DFT results

Within r2SCAN meta-GGA, La3CuZn3 (space group Imm2) is found to have a maximum ρλ over the transport axes of 24.8 ×10⁻¹⁶ Ω m².